Computed values

Y6Ni2Sb (space group Immm) by r2SCAN -> E$_{hull}$ 63 meV/atom, cohesive energy of the solid 4.51 eV per atom, Fermi-level density of states 0.83 per eV per atom, bare linear specific-heat coefficient γ$_b$ 17.64 mJ/(mol K²), volumetric mass density 5.51 g/cm³, ΔE$_f$ with SOC -0.448 eV per atom
Ni$_2$Pd$_2$Pt$_3$ (space group Fmm2, #42) by PBEsol+DMFT -> linear specific heat coefficient γ 47.894 mJ/(mol K²)